Compound & Symmetry & Case & Functional & Remark & ΔH$_f$ [eV atom⁻¹] \\
\hline
Cu$_3$AsSe$_2$S$_2$ & Cmm2, orthorhombic & - & PET-OMat-S (machine-learned potential) & - & -0.17 \\
Ca$_2$PdO$_4$ & Cmmm, orthorhombic & - & DFT (PBEsol) & - & -2.03 \\
IrPt2Zn & P4/mmm & - & optB88-vdW & - & -0.23 \\
C$_4$H$_9$CaCl$_2$N$_3$O$_{11}$ & P-1, triclinic & - & r²SCAN+rVV10 & - & -0.64 \\
Pb5S2Se3 & Immm & - & r²SCAN+rVV10+SOC & doubtful: it includes the strain energy of another functional's geometry & -0.58 \\
Y$_5$Pd$_6$ & Cmmm, orthorhombic & - & r2SCAN meta-GGA & - & -0.88 \\
Sn$_3$Ge$_2$ & R3m, rhombohedral & - & r2SCAN meta-GGA & - & 0.05 \\
YV0.75Mn0.25O3 & Pnma & random alloy & r²SCAN+U & - & -3.22 \\
TmIn3 & Pm-3m & - & HSE06 hybrid DFT & - & -0.44 \\
CaAgGe$_2$ & P2$_1$/m, monoclinic & - & r²SCAN+SOC & doubtful: it includes the strain energy of another functional's geometry & -0.38 \\
Sr$_2$AuSi$_3$ & Fmmm, orthorhombic & - & r2SCAN meta-GGA & - & -0.69 \\
YbPdH3 & Pm-3m & - & r2SCAN meta-GGA & - & -0.57 \\
Ga$_2$SbP & P-4m2, tetragonal & - & r²SCAN+rVV10 & - & -0.28 \\
Ra$_2$TiO$_4$ & P2$_1$/c, monoclinic & - & HSE06 hybrid DFT & - & -3.01 \\
Co$_6$ZrSi$_4$ & P-6m2, hexagonal & - & HSE06 hybrid DFT & doubtful: it includes the strain energy of another functional's geometry & -0.39 \\
LiPd$_2$Bi & Fm-3m, cubic & - & r²SCAN+rVV10 & - & -0.42 \\